{"formula": "Pm-3m NdCd(100) on P4/nmm SnO(001)", "xc": "r²SCAN+rVV10", "remark": "this method failed a lab check: work of separation", "work of separation per unit area [J/m²]": 0.90}
{"formula": "K₂Cd₂OSe₂", "sg": "C2/m", "xc": "r²SCAN+rVV10 shifted to the HSE06 gap", "static refractive index n(0)": 2.18, "clamped-ion dielectric permittivity ε(∞)": 4.75, "optical constant n at 589 nm": 2.34, "birefringence in the long-wavelength limit": 0.094, "birefringence at a wavelength of 589 nm": 0.132, "direct-transition absorption onset at α = 1 × 10⁴ cm⁻¹ [eV]": 2.46}
{"formula": "La₂Ag₄InGa₃", "sg": "P4̄m2", "xc": "DFT (r2SCAN)", "mean atomic volume [Å3/atom]": 22}
{"formula": "Ga0.75In0.25As–In0.4375Al0.5625As0.5625P0.4375 heterointerface, strained to Ga0.75In0.25As (001)", "xc": "HSE06 + SOC", "CBM of the second layer relative to the first layer [eV]": 0.587, "VBM of the first layer relative to the second layer [eV]": 0.512, "calculated band gap Eg of the first layer [eV]": 0.883, "calculated band gap Eg of the second layer [eV]": 1.98}
{"formula": "SrHfV₂O₈", "sg": "P2₁/c", "xc": "r²SCAN+U", "bulk elastic modulus [GPa]": 132}
{"formula": "ScMgSbTe", "sg": "P4/mmm", "xc": "DFT (r2SCAN)", "bulk elastic modulus [GPa]": 60}
{"formula": "TaCdAg", "sg": "P4/nmm", "xc": "HSE12", "calculated band-gap energy [eV]": 0.0}
{"formula": "HfSeHBr", "sg": "R3m", "case": "sheet, layer number N = 1", "xc": "r²SCAN+D3(BJ)", "directionally averaged hole effective mass (harmonic mean) [m_e]": 0.543}
{"formula": "V₃Si₂O₈", "sg": "Pc", "case": "temperature: 300 K", "xc": "r²SCAN+U", "lattice thermal conductivity κL [W/(m·K)]": 15, "lattice thermal conductivity κ_pure of isotopically pure material [W/(m·K)]": 15, "lattice thermal conductivity at a grain size of 100 nm [W/(m·K)]": 7.9, "phonon thermal diffusivity Dph [mm²/s]": 5.3, "constant-volume heat capacity [MJ/(m³ K)]": 2.74, "heat-capacity-weighted mean anharmonic linewidth relative to frequency (%)": 0.95}
{"formula": "Ba3ZnTe2O9", "sg": "P-3m1", "xc": "DFT (r2SCAN)", "Ba 5p orbital occupancy per atom": 5.9, "occupied Ba 5p band center relative to the Fermi level [eV]": -13.12, "Zn 3d orbital occupancy per atom": 9.9, "occupied Zn 3d band center relative to the Fermi level [eV]": -7.14, "Te 5s orbital occupancy per atom": 1.1, "occupied Te 5s band center relative to the Fermi level [eV]": -10.09}
{"formula": "Ag₅SbO₅", "sg": "C2/m", "xc": "DFT (r2SCAN)", "average Ag Bader charge [e]": 0.57, "average Sb Bader charge [e]": 3.03, "average O Bader charge [e]": -1.18}
{"formula": "LiTlZnTe₂", "sg": "C2/m", "xc": "r²SCAN+rVV10", "calculated smallest same-k valence-to-conduction gap with SOC [eV]": 1.50}
{"formula": "HfP₂S₆", "sg": "Fdd2", "xc": "r²SCAN+rVV10", "D_calc [g/cm3]": 3.06}
{"formula": "Hf₃PdAl₃Si₂", "sg": "P6̄2m", "xc": "DFT (r2SCAN)", "average Hf Bader charge [e]": 1.37, "average Pd Bader charge [e]": -3.21, "average Al Bader charge [e]": 1.43, "average Si Bader charge [e]": -2.60}
{"formula": "Cd3Zn3SeTe5", "sg": "P3m1", "case": "at 1 GPa", "xc": "DFT (r2SCAN)", "remark": "without LO-TO splitting", "highest phonon wavenumber at q = 0 (without LO–TO splitting) [1/cm]": 223}
{"formula": "ZrTiCu", "sg": "I4mm", "case": "(110) surface, 8.6 Å film", "xc": "r²SCAN+SOC", "vacuum work function [eV]": 3.9}